Calculated properties

Formula & Symmetry & System & Method & Remark & Result \\
\hline
potassium sodium tungsten oxide KNa₃WO₅ & C2/m, no. 12 & holes in the valence band & r2SCAN with spin–orbit coupling & The holes are so heavy that they may hop rather than move in bands, which the calculation assumes & thermopower at 900 K for a doping level of 1e+18 cm⁻³ 853 μV/K; thermopower at 900 K for a doping level of 1e+19 cm⁻³ 655 μV/K; thermopower at 900 K for a doping level of 1e+20 cm⁻³ 456 μV/K; thermopower at 900 K for a doping level of 1e+21 cm⁻³ 258 μV/K \\
Ba₁₂RhPd₅ intermetallic & C2/m, no. 12 & - & r2SCAN+rVV10 & - & unscreened plasma frequency 1.98 eV; vF,rms 4.40 ×10⁵ m/s; ρ0λ product 56.3 ×10⁻¹⁶ Ω m²; minimum plasma energy ħω_p 1.46 eV; largest intraband plasma frequency 2.21 eV; resistivity–mean free path product along the best axis 46.7 ×10⁻¹⁶ Ω m² \\
calcium bismuth oxide CaBiO₃ & C2/m, no. 12 & - & HSE06 & - & calculated direct gap Eg^dir 2.03 eV; calculated band gap with SOC 1.25 eV; calculated spin-orbit-corrected direct band-gap energy 1.96 eV \\
MgPdPt2O6 & Cmmm & interstitial O & r2SCAN with HSE06 band edges & - & number of unpaired electrons in the +1 charge state 1; number of unpaired electrons in the 0 charge state 0.00 \\